Compound	Symmetry	Functional	Remark	Result
Sr2NiPt4Ge3	P-4m2	r2SCAN	-	cell volume V (Z = 1) 191.8 Å³
TeSeO6	R-3	PBEsol	-	cell volume V (hexagonal axes) 255.2 Å³; number of atoms in the cell 24
Sc3N	P63/mcm	SevenNet-0 (machine-learned potential)	-	cell volume V (8 atoms) 146.4 Å³; volume per atom 18.30 Å³
BeCoCl4	I-4	r2SCAN+U	-	cell volume V (Z = 2) 284.2 Å³
Mo3Ge	P4/nmm	r2SCAN	-	cell volume V (Z = 2) 123.0 Å³
MnRuBi4	P2/m	r2SCAN	not the ground state; doubtful	cell volume V 155.7 Å³; number of atoms in the cell 6
CsCuTeS3	P213	r2SCAN+rVV10	-	cell volume V 746.9 Å³; number of atoms in the cell 24
Sr2Au3SnGe4	P-4m2	r2SCAN	-	cell volume V (10 atoms) 224.9 Å³; volume per atom 22.49 Å³
CsMnAuTe2	Cmme	r2SCAN+rVV10	-	cell volume V 669.2 Å³; number of atoms in the cell 20
BeAlZrBO6	P-1	r2SCAN	-	cell volume V 170.4 Å³; number of formula units Z 2
BaCu2GeSe4	P3121	r2SCAN	-	cell volume V (24 atoms) 600.5 Å³
InGa2NAs2	Imm2	r2SCAN+SOC	-	cell volume V (Z = 2) 239.9 Å³
Sr4RhZn3	Pmm2	r2SCAN	-	cell volume V 238.2 Å³; number of atoms in the cell 8
CaSn3Se4	Pm-3m	PET-OMAD-S (machine-learned potential)	-	cell volume V 209.4 Å³; number of atoms in the cell 8; volume per atom 26.17 Å³
LaRhC	P42/mmc	r2SCAN	-	cell volume V (6 atoms) 113.8 Å³; volume per atom 18.96 Å³
ScS	P-6m2	PBEsol	-	cell volume V (2 atoms) 34.89 Å³
DyVO4	I41/amd	PBE0	-	cell volume V (24 atoms) 317.5 Å³
InN	-	r2SCAN	-	cell volume V (4 atoms) 62.56 Å³
Nb5Mo	Cmmm	r2SCAN	-	cell volume V (12 atoms) 210.4 Å³
CoIr3	I4/mmm	PBEsol	-	cell volume V (Z = 2) 105.4 Å³
KPd2As2	Pnma	r2SCAN	-	cell volume V 428.4 Å³; number of formula units Z 4
Sn3Al	P4/mmm	PBE	-	cell volume V (4 atoms) 100.9 Å³; volume per atom 25.23 Å³
Al4V2O9	P-3c1	HSE06	-	cell volume V (30 atoms) 270.6 Å³
Li5O3(O2)4	Imm2	r2SCAN	-	cell volume V (Z = 2) 304.0 Å³; volume per atom 9.500 Å³
Mg3Fe2O4(OH)4	P-3m1	r2SCAN+rVV10	-	cell volume V (17 atoms) 158.6 Å³; volume per atom 9.330 Å³
Ra2BaPoO6	C2/m	r2SCAN	-	cell volume V 373.0 Å³; number of atoms in the cell 20
Ru2Rh	C2/c	r2SCAN	-	cell volume V (12 atoms) 162.5 Å³
AlF3	C2/m	r2SCAN	-	cell volume V 188.8 Å³; number of atoms in the cell 16; volume per atom 11.80 Å³
P3Se2S	P-3m1	LDA	-	cell volume V (Z = 1) 106.8 Å³
CaYAuSi3	Fmmm	r2SCAN	-	cell volume V 976.3 Å³; number of atoms in the cell 48; volume per atom 20.34 Å³
Ti3ZnCo2	P4/mmm	PBEsol	-	cell volume V (6 atoms) 80.23 Å³
V3Os5Si	R-3	r2SCAN	-	cell volume V (hexagonal axes, Z = 6) 724.1 Å³